First-principles data

Calculations on the (100) surface of Hf5N2 (C2/c) (ending in Hf over N) with DFT-r2SCAN yield a WF of 3.11 eV.